At the r²SCAN level, Mg2NiRu3Sn2 in P-4m2 (remark: the magnetic order is undecided) shows a magnetic moment per formula unit of 0.33 μB.